Simulation summary

monoclinic iron thiophosphate [C2/m]; r2SCAN meta-GGA; conventional cell volume (20 atoms) 407.8 Å³
orthorhombic Ba1 Ni1 Pb6 Pt1 Sr1 [Amm2]; r2SCAN meta-GGA; conventional cell volume (20 atoms) 574.1 Å³
orthorhombic V5Mn2Zn3 intermetallic [Pmma]; r2SCAN meta-GGA; conventional cell volume 1082 Å³; number of atoms in the cell 80
cubic rubidium technetium fluoride (RbTcF6) [Fm-3m]; r2SCAN meta-GGA; conventional cell volume 818.5 Å³; number of atoms in the cell 32
tetragonal B1 Cu1 Hg2 S4 [I-4]; vdW-DF3-opt1; conventional cell volume 304.6 Å³; number of formula units Z 2
rhombohedral As3 Cd1 Cs1 O6 [R3]; MACE-MPA-0 (machine-learned potential); conventional cell volume (hexagonal axes, Z = 3) 716.8 Å³
monoclinic gold scandium chloride (AuScCl4) [C2/m]; PBE+D3(BJ); conventional cell volume 312.9 Å³; number of atoms in the cell 12; volume per atom 26.08 Å³
Sn3Ge7C6 [R3m]; DFT (PBEsol); conventional cell volume (hexagonal axes) 764.3 Å³; number of atoms in the cell 48; volume per atom 15.92 Å³
triclinic CaNi35Zn44 intermetallic [P-1]; r2SCAN meta-GGA; conventional cell volume (80 atoms) 960.0 Å³
half-Heusler ZrPdGe; HSE06 hybrid DFT; conventional cell volume 228.8 Å³; number of atoms in the cell 12
ZnSiSbAs [I212121]; MACE-MPA-0 (machine-learned potential); conventional cell volume (16 atoms) 403.0 Å³; volume per atom 25.19 Å³
orthorhombic yttrium cadmium indium sulfide (YCdInS4) [Imma]; r2SCAN meta-GGA; conventional cell volume 684.0 Å³; number of atoms in the cell 28
zinc-blende ZnS; HSE06+D3; conventional cell volume 153.9 Å³; number of formula units Z 4; volume per atom 19.24 Å³
tetragonal B2 Te5 [I4/m]; PET-MAD-S 1.6 (machine-learned potential); conventional cell volume 381.2 Å³; number of formula units Z 2
tetragonal Al2 As1 Cu1 Se2 [I-4m2]; PET-OMat-S (machine-learned potential); conventional cell volume 271.4 Å³; number of formula units Z 2
orthorhombic Ge1 O8 Sn3 [Pmmm]; PET-OMAD-S (machine-learned potential); conventional cell volume 138.2 Å³; number of formula units Z 1
monoclinic palladium gallium selenide (PdGa2Se4) [C2/m]; r2SCAN+rVV10; conventional cell volume 337.0 Å³; number of formula units Z 2; volume per atom 24.07 Å³
orthorhombic H1 Mo1 Na1 O5 Zn1 [Pnma]; r2SCAN+rVV10; conventional cell volume (Z = 4) 434.2 Å³; volume per atom 12.06 Å³
In3GaSe3S [R3m]; PET-OMat-S+D3(BJ) (machine-learned potential); conventional cell volume (hexagonal axes) 656.1 Å³; number of atoms in the cell 24
monoclinic Al3 Ga1 In2 N12 Sc4 Y2 [C2]; DFT (PBE); conventional cell volume 554.7 Å³; number of formula units Z 2; volume per atom 11.56 Å³
tetragonal Ta5W3 intermetallic [P4/mmm]; r2SCAN+rVV10; conventional cell volume 135.7 Å³; number of atoms in the cell 8
RhAu3Sb2 [P21/m]; r2SCAN+rVV10; conventional cell volume (48 atoms) 953.8 Å³
Ti2AlN [P63/mmc]; r2SCAN meta-GGA; conventional cell volume (Z = 2) 104.5 Å³
monoclinic zirconium(IV) selenide [C2/m]; DFT (PBEsol); conventional cell volume (12 atoms) 248.5 Å³; volume per atom 20.71 Å³
cubic GdMgCu4 intermetallic [F-43m]; r2SCAN meta-GGA; conventional cell volume 372.0 Å³; number of atoms in the cell 24; volume per atom 15.50 Å³
monoclinic B1 Li1 O6 Si2 [C2]; r2SCAN meta-GGA; conventional cell volume 424.4 Å³; number of atoms in the cell 40
rhombohedral LaNiCuGa intermetallic [R3m]; SG4; conventional cell volume (hexagonal axes) 220.5 Å³; number of atoms in the cell 12
tetragonal Fe5GaAl2 intermetallic [I4/mmm]; r2SCAN meta-GGA; conventional cell volume 200.6 Å³; number of atoms in the cell 16; volume per atom 12.54 Å³
trigonal Re2Cr intermetallic [P-3m1]; DFT (PBE); conventional cell volume 42.28 Å³; number of formula units Z 1; volume per atom 14.09 Å³
orthorhombic zirconium vanadium cobalt silicide (Zr2VCo3Si3) [Amm2]; DFT (PBE); conventional cell volume (Z = 2) 249.2 Å³
monoclinic Au3 P1 S1 Se3 [Cm]; HSE06 hybrid DFT (remark: doubtful: it relaxed to a cell whose proportions differ from the given one's by over 8%); conventional cell volume (Z = 2) 389.9 Å³
Al5P2As3 [Imm2]; DFT (PBEsol); conventional cell volume 436.9 Å³; number of atoms in the cell 20